Simulation summary

crystal  symmetry  theory  distance to the next valence band [eV]
lithium promethium thulium telluride (Li₄PmTm₃Te₈)  R3̄m  r²SCAN+rVV10  0.00
RbAgSeCl6  P312  r²SCAN+rVV10  0.00